HSE06 gives CdZn3Se3Te (Cm) a volume of the conventional unit cell (16 atoms) of 416.1 Å³. r²SCAN+D3(BJ)-ATM gives SrCaZnBiAs (Cmc21) a volume of the conventional unit cell (Z = 4) of 550.7 Å³. r²SCAN+D3(BJ)-ATM predicts that CuTaO3 (#12) has a volume of the conventional unit cell of 538.7 Å³, a number of atoms in the cell of 40 and a volume per atom of 13.47 Å³. PBEsol gives zinc germanium dinitride (ZnGeN2) (#166) a volume of the conventional unit cell (hexagonal axes, 12 atoms) of 113.8 Å³. CHGNet 0.3.0 (machine-learned potential) predicts that HfZr3O8 (#12) has a volume of the conventional unit cell of 316.3 Å³ and a number of formula units Z of 2. PBEsol predicts that Sr2AgBi (#225) has a volume of the conventional unit cell (16 atoms) of 496.0 Å³. PBEsol gives strontium titanium trioxide (SrTiO3) (#194) a volume of the conventional unit cell (30 atoms) of 365.2 Å³ and a volume per atom of 12.17 Å³. PBEsol predicts that Ru2TaVO8 (#44) has a volume of the conventional unit cell (Z = 2) of 250.0 Å³. PET-OMat-S (machine-learned potential) predicts that Ba2NiSeO6 (#225) (remark: not the ground state) has a volume of the conventional unit cell (Z = 4) of 523.6 Å³. PBEsol predicts that PdCuSn8 (#21) has a volume of the conventional unit cell (20 atoms) of 468.3 Å³. PBE gives Co2InGe (Fm-3m) a volume of the conventional unit cell of 223.2 Å³ and a number of atoms in the cell of 16. r²SCAN+rVV10 gives CdInAsS (Pca21) a volume of the conventional unit cell of 424.8 Å³, a number of atoms in the cell of 16 and a volume per atom of 26.55 Å³. r²SCAN+rVV10 predicts that KNa2(BF4)F2 (#119) has a volume of the conventional unit cell of 267.8 Å³ and a number of atoms in the cell of 20. r²SCAN+rVV10 predicts that GaSnTaS5 (#1) has a volume of the conventional unit cell of 708.8 Å³ and a number of formula units Z of 4. PBEsol gives KYTe2 (#166) a volume of the conventional unit cell (hexagonal axes) of 411.8 Å³ and a number of atoms in the cell of 12. HSE06 gives Ba4NiPt (P2/m) a volume of the conventional unit cell (Z = 1) of 271.0 Å³. HSE06+D3 predicts that Bi2S3 (R-3m) has a volume of the conventional unit cell (hexagonal axes, Z = 3) of 371.2 Å³. r2SCAN predicts that Nb3Si2 (#127) has a volume of the conventional unit cell of 158.8 Å³ and a number of atoms in the cell of 10. SevenNet-l3i5 (machine-learned potential) gives B11 TiCu a volume of the conventional unit cell (4 atoms) of 57.54 Å³. vdW-DF-cx gives scheelite-type PbWO4 (I41/a) a volume of the conventional unit cell of 358.3 Å³, a number of atoms in the cell of 24 and a volume per atom of 14.93 Å³. r2SCAN gives Sr2Fe3PoO6 (I-42m) a volume of the conventional unit cell of 953.3 Å³ and a number of atoms in the cell of 48. r²SCAN+U predicts that FePdCl6 (#5) has a volume of the conventional unit cell of 396.2 Å³ and a number of formula units Z of 2. r2SCAN predicts that rock-salt calcium monosulfide (#225) has a volume of the conventional unit cell of 184.5 Å³, a number of atoms in the cell of 8 and a volume per atom of 23.06 Å³. SevenNet-0 (machine-learned potential) gives Nb5Mo4Fe (P4/mmm) a volume of the conventional unit cell (10 atoms) of 164.6 Å³. PBEsol gives HfTi2O6 (#5) a volume of the conventional unit cell (18 atoms) of 374.9 Å³. PET-OMat-S+D3(BJ) (machine-learned potential) gives CaZn3O4 (#121) a volume of the conventional unit cell (16 atoms) of 211.7 Å³ and a volume per atom of 13.23 Å³. LDA predicts that Ag3Zn (C2/m) has a volume of the conventional unit cell (8 atoms) of 123.0 Å³. PET-OMAD-S+D3(BJ) (machine-learned potential) predicts that alpha-perfluoromethane (#15) has a volume of the conventional unit cell of 296.2 Å³ and a number of formula units Z of 4. MACE-MPA-0 (machine-learned potential) gives La2Au4ZnGaIn2 (#21) a volume of the conventional unit cell (20 atoms) of 459.4 Å³. PBE gives Ga3Al3Sb3BiAs2 (#8) a volume of the conventional unit cell (Z = 2) of 676.6 Å³. r2SCAN gives K2HfAs6O12 (#14) a volume of the conventional unit cell (42 atoms) of 816.5 Å³. PBEsol predicts that PtPdCu6 (#123) has a volume of the conventional unit cell (Z = 1) of 98.15 Å³.